Calculated properties

With DFT-r2SCAN, we obtain for La2NiZn3 in Pmm2 a computed band gap of 0.00 eV.

With evGW0@r²SCAN, we obtain for rhombohedral TiSn3S6Se2 in No. 166 a computed band gap of 1.23 eV.